formula; space group; case; method; remark; lattice thermal conductivity within one 100 nm grain (a) [W/(m K)]; lattice thermal conductivity within one 100 nm grain (b) [W/(m K)]; lattice thermal conductivity within one 100 nm grain (c) [W/(m K)]
CuGdO2; R-3m; at 300 K; r2SCAN; -; 7.3; 7.3; 8.0
Ag2CuS4Ta; Pmn2_1; at 300 K; r2SCAN; -; 0.53; 0.34; 0.55
MnTaO4; P-1; at 600 K; r²SCAN+U; -; 3.2; 4.0; 2.6
Ba4LaMn3O12; R-3m; at 300 K; r²SCAN+U; "metallic, and in good metals electrons carry most of the heat; the lattice part leaves out scattering by electrons, so may be too high"; 1.2; 1.2; 1.3
Ba5SSe4; Immm; at 600 K; r²SCAN+rVV10; -; 2.1; 2.1; 1.7
Al2SeTe2; Imm2; at 300 K; r²SCAN+rVV10; -; 6.1; 3.7; 2.7
EuKNaO5Ta; P4/nmm; at 300 K; r2SCAN; -; 2.6; 2.6; 1.6
Br3FeTl; Pnma; at 300 K; r²SCAN+U+rVV10; -; 0.36; 0.75; 0.33
Ca2LaO6Ta; Pc; at 300 K; r2SCAN; -; 1.5; 1.4; 1.5
La2NP; P2/c; at 300 K; r2SCAN; -; 1.8; 1.5; 3.0
AsTeY; Pnma; at 600 K; r²SCAN+rVV10; -; 2.1; 2.9; 1.7
NiPd3S4; P4_2/m; at 600 K; r2SCAN; -; 6.1; 6.1; 4.5
Na2AlSi3O8(OH); P-1; at 300 K; r2SCAN; -; 2.1; 2.0; 1.8
CuNd3S7Si; P6_3; at 300 K; r2SCAN; -; 1.4; 1.4; 2.2
AgAlSiTe4; I-4; at 300 K; r²SCAN+rVV10; -; 1.5; 1.5; 1.4
quartz-type BAsO4; P3121; at 300 K; r2SCAN; -; 5.0; 5.0; 8.7